Calculated properties

[r²SCAN] orthorhombic NiYB4 (Cmmm): nearest-neighbour B–B distance = 1.70 angstrom, closest Ni–B contact distance = 2.22 angstrom, closest Y–B contact distance = 2.59 angstrom
[r²SCAN] tetragonal Co4VTi5 (P4/mmm): atomic volume = 13.7 Å³/atom
[HSE06+BSE] RbBrF2 (R-3m), on the lattice of KBrF2: lowest direct exciton binding energy = 3.388 eV, lowest bright exciton energy = 3.691 eV
[r2SCAN+rVV10] trigonal magnesium antimonide (P-3m1): energy above hull (E_hull) = 7 meV/atom, E_coh = 2.69 eV atom⁻¹, crystal density = 4.05 g/cm3, formation energy E_f calculated with spin–orbit coupling (SOC) = -0.485 eV atom⁻¹ [observed: density 3.99 g/cm³ (hexagonal, 298 K), formation enthalpy -313 kJ/mol (trigonal, 298 K)]
[PBEsol+DMFT] orthorhombic Co3Pt (Fmmm): largest lasting magnetic moment of any d shell in the paramagnetic regime = 0.890 μ_B, max. instantaneous d moment = 1.672 μ_B, mass enhancement m*/m = 2.367
[r²SCAN] tetragonal Pd2Mg4Y (P42/mnm): electric field gradient V_zz at Y = -4.17 ×10²¹ V/m², asymmetry parameter of the electric field gradient at Y = 0.33, electric field gradient V_zz at Mg = 1.30 ×10²¹ V/m², asymmetry parameter of the electric field gradient at Mg = 0.31, unsigned quadrupole coupling constant (QCC) of Mg = 6.23 MHz, highest NQR transition frequency for Mg = 1.84 MHz
[r2SCAN, quasi-harmonic to first order] Cr4SnSe8 (F-43m): mean linear thermal expansion coefficient at 300 K from r2SCAN = 10.2 ×10⁻⁶ K⁻¹, r²SCAN mean coefficient of linear thermal expansion (CLTE) between 300 and 1000 K = 10.6 ×10⁻⁶ K⁻¹, average Grüneisen parameter at 300 K (r2SCAN) = 0.923, constant-volume thermal pressure coefficient at 300 K from the r2SCAN functional = 1.54 MPa/K
[r²SCAN] LaFeIrSi2 (F222), I-4m2 order: atomic volume = 17.0 Å³/atom